[PBEsol+U] Rh3CuCa2O8 (space group Cm): max. polar LO freq. = 640 cm⁻¹
[DFT-r2SCAN] SrB2C2 (space group I4/mcm): max. polar LO freq. = 1220 cm⁻¹
[r2SCAN and HSE06] AlNiNd3S7 (space group P6_3): max. polar LO freq. = 495 cm⁻¹
[DFT-r2SCAN] chalcopyrite CdSiAs2 (space group I-42d): max. polar LO freq. = 399 cm⁻¹
[DFT-r2SCAN] La2Si2O7 (lanthanum disilicate) (space group C2/m): max. polar LO freq. = 1080 cm⁻¹
[DFT-r2SCAN] Na2S2O7 (space group P-1): max. polar LO freq. = 1348 cm⁻¹
[DFT-r2SCAN] LaOS (space group Cmce): max. polar LO freq. = 507 cm⁻¹
[DFT-r2SCAN] Al2Ge2O7 (space group P21/c): max. polar LO freq. = 1105 cm⁻¹